DFT results

Within the study of adsorption in HSE06+D4 (starting from r2SCAN's structures), a (11-22)-oriented surface of Zr5Al3N (zirconium aluminum nitride) (space group P63/mcm) is found to have an adsorption energy ΔE_H calculated with HSE06+D4 of -1.322 eV. Within the study of adsorption in HSE06+D4 (starting from r2SCAN's structures), a (31-1)-oriented surface of Zr2V2C3 (zirconium vanadium carbide) (space group C2/m) is found to have an adsorption energy ΔE_H calculated with HSE06+D4 of -1.36 eV. A (110)-oriented surface of Zr3Si (zirconium silicide) (space group P42/n) was studied in the study of adsorption in HSE06+D4 (starting from r2SCAN's structures), where its adsorption energy ΔE_H calculated with HSE06+D4 equals -1.25 eV, its adsorption energy ΔE_N calculated with HSE06+D4 equals -3.15 eV and its HSE06-D4 adsorption energy of H relative to that of N equals 1.91 eV. A (010)-oriented surface of Cd2ZnO3 (cadmium zinc oxide) (space group Cmc21) was studied in the study of adsorption in HSE06+D4 (starting from r2SCAN's structures) (remark: at this coverage), where its adsorption energy ΔE_H calculated with HSE06+D4 equals -0.75 eV.